Within PBEsol+DMFT, Fe2CoGa4 (I4/mmm) is found to have a maximum dynamically screened moment of a d shell in the paramagnetic state of 0.347 μ_B, a largest instantaneous d-electron local moment of 1.739 μ_B and a quasiparticle mass renormalisation of 1.469. CuMg₂InS₄ (I4̄2m) was studied in r²SCAN, where its percent a-axis strain at 1% volumetric strain equals 0.34 and its percent change in lattice parameter c per 1% change in volume equals 0.33. MgZnGeSiAs₄ (I4̄) was studied in WC, where its effective mass of electrons equals 0.06 m_0. Within GGA-PBEsol, CdSn₂O₅ (Cmcm) (remark: doubtful) is found to have a ⟨ε∞⟩ of 4.597 and an isotropically averaged refractive index n(λ → ∞) of 2.144. Within r²SCAN, CsRb3P2I10 (Pmm2) is found to have a direction-averaged hole mass mh (harmonic mean) of 1.851 m_0. Within GGA-PBEsol, Mg₃Ru₂Ag (P4/mmm) is found to have a Drude ħω_p (c-axis component) of 4.243 eV, a direction-averaged ρλ of 10.29 10⁻¹⁶ Ω m², a ρλ figure of merit for basal-plane transport of 9.121 10⁻¹⁶ Ω m², a product of resistivity and electron mean free path along the c direction of 13.83 10⁻¹⁶ Ω m² and a polycrystalline Poisson's ratio ν (Hill average) of 0.305. Within HSE06 + SOC, Ge₈Te₇Se (R3m) is found to have a S (undoped, τ ∝ 1/DOS, 300 K) of -635 μV K⁻¹, a S (undoped, τ ∝ 1/DOS, 600 K) of -270 μV K⁻¹ and a S (undoped, τ ∝ 1/DOS, 900 K) of -125 μV K⁻¹. CsCuPaTe₄ (P2₁/m) was studied in r2SCAN+rVV10, where its formation energy equals -0.87 eV atom⁻¹. Within RPBE, NaCl-type calcium monoselenide is found to have a static dielectric constant ε0 of 13.4. Experimentally, it has a static permittivity of 7.8. TaMo₂Cr (P4mm) was studied in r²SCAN, where its bare plasma frequency ωpl equals 5.70 eV, its square root of the mean-square Fermi velocity equals 6.58 ×10⁵ m/s, its ρλ equals 10.7 ×10⁻¹⁶ Ω m², its smallest intraband plasma frequency equals 5.19 eV, its highest plasma frequency ωp in any direction equals 5.94 eV and its ρλ product along the best axis equals 9.92 ×10⁻¹⁶ Ω m². Within r²SCAN, TlCuZrSe₃ (Cmcm) is found to have a u_rms(Tl) along a at 298 K of 0.150 Å, an rms displacement of Tl along the b axis at 298 K of 0.164 Å, a √⟨u_c²⟩ of Tl at 298 K of 0.215 Å, a u_rms(Cu) along a at 298 K of 0.132 Å, an rms displacement of Cu along the b axis at 298 K of 0.133 Å and a √⟨u_c²⟩ of Cu at 298 K of 0.115 Å. Hf₄GaN₂ (P6₃/mmc) was studied in Meep, on r2SCAN, where its 365 nm extinction ratio as a wire-grid polarizer equals 26.2 dB and its wire-grid transmittance T at λ = 365 nm equals 66 %. Within vdW-DF3-opt2, Al2S3 (R32) (anion: S) is found to have a ΔE_hydrolysis (to H₂S) of -1.10 eV per H₂O. Within r²SCAN, NaRb₄NBr₂ (R3̄m) is found to have a density of states within about 0.2 eV of the Fermi energy of 0.607 states/eV per atom. Within r²SCAN, V3B2 (P4/mbm) is found to have a formation energy of -0.80 eV atom⁻¹. Experimentally, it has a formation enthalpy of -303.76 kJ/mol (298 K). BiCuIn₄Se₈ (R3m) was studied in r2SCAN+rVV10, where its partial DOS of Bi 6s states at EF per eV and Bi atom equals 0.035, its partial DOS of Bi 6p states at EF per eV and Bi atom equals 0.005, its partial DOS of Cu 3d states at EF per eV and Cu atom equals 0.064, its partial DOS of In 5s states at EF per eV and In atom equals 0.002, its partial DOS of In 5p states at EF per eV and In atom equals 0.002 and its partial DOS of Se 4p states at EF per eV and Se atom equals 0.032.